{"compound": "Mg2Be3S4Se", "space_group": "Imm2", "method": "DFT (PBEsol)", "unit cell volume [Å³]": 355.6, "number of formula units Z": 2}
{"compound": "Co2Sn13", "space_group": "P-1", "method": "r2SCAN+rVV10", "volume of the conventional unit cell [Å³]": 380.9, "number of formula units Z": 1, "volume per atom [Å³]": 25.39}
{"compound": "Pt3BBi", "space_group": "P4mm", "method": "DFT (PBE)", "cell volume V [Å³]": 82.80, "number of formula units Z": 1}
{"compound": "Hf2TiNbO8", "space_group": "P2", "method": "DFT (PBEsol)", "unit cell volume (12 atoms) [Å³]": 156.1}
{"compound": "Y2PbC", "space_group": "P6_3/mmc", "method": "DFT (PBEsol)", "volume of the conventional unit cell (8 atoms) [Å³]": 178.4}
{"compound": "NaHoIn6", "space_group": "P4/mmm", "method": "r2SCAN meta-GGA", "volume of the unit cell [Å³]": 396.6, "number of atoms in the cell": 16}
{"compound": "LiBiSi2O6", "space_group": "R3", "method": "HSE06 hybrid DFT", "unit cell volume (hexagonal axes, Z = 3) [Å³]": 271.8}
{"compound": "Nb3C2", "space_group": "C2/m", "method": "r2SCAN meta-GGA", "volume of the unit cell [Å³]": 262.4, "number of formula units Z": 4}
{"compound": "YZr3Al8", "space_group": "R3m", "method": "DFT (PBEsol)", "unit cell volume (hexagonal axes) [Å³]": 645.2, "number of atoms in the cell": 36, "volume per atom [Å³]": 17.92}
{"compound": "Li3Zn", "space_group": "Fm-3m", "method": "PET-OMAD-S (machine-learned potential)", "cell volume V [Å³]": 253.6, "number of atoms in the cell": 16, "volume per atom [Å³]": 15.85}
{"compound": "Ru2PtAl3", "space_group": "Cmmm", "method": "r2SCAN+rVV10", "unit cell volume (Z = 2) [Å³]": 160.6, "volume per atom [Å³]": 13.38}
{"compound": "HoVO4", "space_group": "I41/amd", "method": "r2SCAN meta-GGA", "conventional cell volume [Å³]": 314.2, "number of atoms in the cell": 24, "volume per atom [Å³]": 13.09}